Computed values

At the r2SCAN level, SnTi2Hf (Cmcm) shows a magnetic moment of 0.00 μB/formula unit.